According to r2SCAN+U+rVV10, TiCs3Br6 (C2/c, No. 15) has an elastic constant (C46) of -0.9 GPa.
According to r²SCAN, LaCuW2O8 (P-1) has an elastic constant (C45) of -14.0 GPa, an elastic constant (C46) of -4.9 GPa and an elastic constant (C56) of 4.3 GPa.
At the r2SCAN+U level, VP2O7 (Fdd2, No. 43) shows an elastic constant (C11) of 145 GPa, an elastic constant (C12) of 41.9 GPa, an elastic constant (C13) of 7.9 GPa, an elastic constant (C22) of 160 GPa, an elastic constant (C23) of 21.5 GPa and an elastic constant (C33) of 59.5 GPa.
According to r²SCAN, LaPd4Cu (Cmmm) has an elastic constant (C44) of 34.9 GPa, an elastic constant (C55) of 52.2 GPa and an elastic constant (C66) of 36.3 GPa.
At the r²SCAN level, open-framework silicon (Si24) shows an elastic constant (C11) of 185 GPa, an elastic constant (C12) of 51.1 GPa, an elastic constant (C13) of 34.0 GPa, an elastic constant (C22) of 154 GPa, an elastic constant (C23) of 62.6 GPa and an elastic constant (C33) of 188 GPa.
According to r2SCAN+rVV10, C16H14ClNO3S (P1) has an elastic constant (C44) of 8.2 GPa, an elastic constant (C55) of 4.2 GPa, an elastic constant (C66) of 5.0 GPa, an elastic constant (C14) of -1.2 GPa, an elastic constant (C15) of 1.6 GPa and an elastic constant (C16) of 0.0 GPa.
At the r2SCAN+rVV10 level, NbS2 (Cmcm) shows an elastic constant (C44) of 13.0 GPa, an elastic constant (C55) of 13.2 GPa and an elastic constant (C66) of 64.3 GPa.
According to r2SCAN+rVV10, BiMgLa2 (P4/mmm, No. 123) has an elastic constant (C11) of 83.1 GPa, an elastic constant (C12) of 35.8 GPa, an elastic constant (C13) of 26.6 GPa, an elastic constant (C33) of 71.9 GPa, an elastic constant (C44) of 29.8 GPa and an elastic constant (C66) of 43.1 GPa.
At the r2SCAN+rVV10 level, OsC3O3I2 (C2/m, No. 12) shows an elastic constant (C46) of 0.8 GPa.
At the r²SCAN level, Pd3MgO6 (Cmmm, No. 65) shows an elastic constant (C44) of 24.2 GPa, an elastic constant (C55) of 66.9 GPa and an elastic constant (C66) of 103 GPa.
At the r²SCAN level, cesium hexafluorozirconate (Cs2ZrF6) (P-3m1, No. 164) shows an elastic constant (C11) of 43.9 GPa, an elastic constant (C12) of 19.6 GPa, an elastic constant (C13) of 17.0 GPa, an elastic constant (C33) of 32.6 GPa, an elastic constant (C44) of 14.2 GPa and an elastic constant (C14) of -2.7 GPa.
At the r²SCAN level, Pt9La2Sr (R-3m, No. 166) shows an elastic constant (C11) of 241 GPa, an elastic constant (C12) of 130 GPa, an elastic constant (C13) of 116 GPa, an elastic constant (C33) of 262 GPa, an elastic constant (C44) of 48.6 GPa and an elastic constant (C14) of 13.2 GPa.
According to r2SCAN+rVV10, C18H20MnN4O6S2 (P-1, No. 2) has an elastic constant (C45) of -6.2 GPa, an elastic constant (C46) of -13.0 GPa and an elastic constant (C56) of 4.8 GPa.
According to r²SCAN, Al8Cu4Er (I4/mmm, No. 139) has an elastic constant (C11) of 209 GPa, an elastic constant (C12) of 73.5 GPa, an elastic constant (C13) of 62.6 GPa, an elastic constant (C33) of 220 GPa, an elastic constant (C44) of 68.0 GPa and an elastic constant (C66) of 82.7 GPa.
According to r²SCAN, Ba2As2TeO9 (P-1) has an elastic constant (C45) of -4.6 GPa, an elastic constant (C46) of 6.5 GPa and an elastic constant (C56) of -3.2 GPa.
According to r²SCAN, Pd2TaMg (P4/mmm, No. 123) has an elastic constant (C11) of 263 GPa, an elastic constant (C12) of 77.5 GPa, an elastic constant (C13) of 114 GPa, an elastic constant (C33) of 191 GPa, an elastic constant (C44) of 93.1 GPa and an elastic constant (C66) of 39.9 GPa.
According to r²SCAN, GaScS3 (Pnma, No. 62) has an elastic constant (C11) of 45.6 GPa, an elastic constant (C12) of 17.3 GPa, an elastic constant (C13) of 32.6 GPa, an elastic constant (C22) of 114 GPa, an elastic constant (C23) of 14.2 GPa and an elastic constant (C33) of 57.8 GPa.
According to r²SCAN, Ag2PdBa4 (C2/m, No. 12) has an elastic constant (C11) of 36.6 GPa, an elastic constant (C12) of 15.8 GPa, an elastic constant (C13) of 13.9 GPa, an elastic constant (C22) of 35.3 GPa, an elastic constant (C23) of 14.5 GPa and an elastic constant (C33) of 18.1 GPa.
According to r²SCAN, ScY (Pmma, No. 51) has an elastic constant (C11) of 91.3 GPa, an elastic constant (C12) of 20.1 GPa, an elastic constant (C13) of 23.8 GPa, an elastic constant (C22) of 89.8 GPa, an elastic constant (C23) of 34.7 GPa and an elastic constant (C33) of 89.0 GPa.
According to r2SCAN+rVV10, SnPdS4 (C2/m, No. 12) has an elastic constant (C44) of 53.6 GPa, an elastic constant (C55) of 16.3 GPa, an elastic constant (C66) of 13.1 GPa, an elastic constant (C15) of -1.7 GPa, an elastic constant (C25) of -3.8 GPa and an elastic constant (C35) of -19.1 GPa.
According to r²SCAN, Sr2AuAl (P21/m) has an elastic constant (C44) of 9.8 GPa, an elastic constant (C55) of 15.9 GPa, an elastic constant (C66) of 10.9 GPa, an elastic constant (C15) of 3.5 GPa, an elastic constant (C25) of -2.1 GPa and an elastic constant (C35) of -5.7 GPa.
At the r2SCAN+U level, CaNi2RuO6 (R3) shows an elastic constant (C15) of 11.2 GPa.
At the r²SCAN level, K2LiBO3 (C2) shows an elastic constant (C44) of 11.8 GPa, an elastic constant (C55) of 24.2 GPa, an elastic constant (C66) of 33.3 GPa, an elastic constant (C15) of -12.3 GPa, an elastic constant (C25) of -3.3 GPa and an elastic constant (C35) of -7.1 GPa.
According to r²SCAN, Zr3C2As (P6_3/mmc, No. 194) has an elastic constant (C11) of 325 GPa, an elastic constant (C12) of 106 GPa, an elastic constant (C13) of 120 GPa, an elastic constant (C33) of 343 GPa and an elastic constant (C44) of 151 GPa.
At the r2SCAN+rVV10 level, Mn2Te3Se (Pm, No. 6) shows an elastic constant (C44) of 28.4 GPa, an elastic constant (C55) of 10.8 GPa, an elastic constant (C66) of 11.3 GPa, an elastic constant (C15) of -0.3 GPa, an elastic constant (C25) of 7.7 GPa and an elastic constant (C35) of -7.0 GPa.
At the r²SCAN level, Fe9Sc2La (R-3m, No. 166) shows an elastic constant (C11) of 184 GPa, an elastic constant (C12) of 76.9 GPa, an elastic constant (C13) of 75.8 GPa, an elastic constant (C33) of 216 GPa, an elastic constant (C44) of 55.7 GPa and an elastic constant (C14) of 7.3 GPa.
At the r²SCAN level, ZrMg5Y4 (P4/mmm, No. 123) shows an elastic constant (C11) of 61.4 GPa, an elastic constant (C12) of 38.8 GPa, an elastic constant (C13) of 41.2 GPa, an elastic constant (C33) of 64.5 GPa, an elastic constant (C44) of 48.9 GPa and an elastic constant (C66) of 48.9 GPa.
At the r²SCAN level, W2LaB6 (Immm, No. 71) shows an elastic constant (C44) of 197 GPa, an elastic constant (C55) of 195 GPa and an elastic constant (C66) of 226 GPa.
According to r²SCAN, In2Au2Ag3 (C2/m, No. 12) has an elastic constant (C46) of 6.3 GPa.
At the r²SCAN level, FeTaB2 (Pnma, No. 62) shows an elastic constant (C11) of 489 GPa, an elastic constant (C12) of 151 GPa, an elastic constant (C13) of 128 GPa, an elastic constant (C22) of 560 GPa, an elastic constant (C23) of 168 GPa and an elastic constant (C33) of 541 GPa.
According to r²SCAN, WTa4Ti (C2/m, No. 12) has an elastic constant (C11) of 325 GPa, an elastic constant (C12) of 135 GPa, an elastic constant (C13) of 138 GPa, an elastic constant (C22) of 299 GPa, an elastic constant (C23) of 166 GPa and an elastic constant (C33) of 280 GPa.
At the r²SCAN level, rhombohedral Cr2Se3 (R-3) shows an elastic constant (C15) of -2.3 GPa.